crystal, space group, system, method, remark, result
GeMo₃Nb₃Pb, "R3, rhombohedral", +2% uniaxial deformation along [0001], OFR2, -, density of states within about 0.2 eV of the Fermi level 0.449 states/eV per atom
AcCs₃Sm₂Te₆, "C2/m, monoclinic", -, HSE06, 4f levels left out, theoretical band gap 2.1 eV
CaIrMg₃, "P2₁/m, monoclinic", -, r2SCAN, -, permittivity at 633 nm (ε1) -10; permittivity at 633 nm (ε2) 13
Al₄AuGa₂La, "P4/mmm, tetragonal", -, PET-MAD-S 1.6 (machine-learned potential), without LO-TO splitting, highest zone-center phonon frequency 319 cm⁻¹
CuF₆KZn, "Imma, orthorhombic", -, r2SCAN, -, mean electron effective mass 3.40 electron masses
La₂O₅S₂Zr₂, "I4/mmm, tetragonal", for T = 600 K, r2SCAN, -, cubic forces at classical thermal displacements percent of harmonic 21; four phonon percent of heat carrying phonons scattering 10; tunnelling percent of conductivity 10
zinc blende ZnTe, -, interstitial Zn (Znᵢ), r2SCAN+rVV10 with HSE06 band edges, -, zero phonon line (hole capture at charge 0) 1.19 eV; relaxation energy (hole capture at charge 0) 0.17 eV; mean phonon energy (hole capture at charge 0) 19 meV; lower bound on the Huang Rhys factor (hole capture at charge 0) 8.6; classical barrier to nonradiative capture (hole capture at charge 0) 1.60 eV; emission peak if radiative (hole capture at charge 0) 1.03 eV
Sr4PtO6, R-3c, -, r2SCAN+rVV10, -, shear modulus 58 GPa; Young's modulus 147 GPa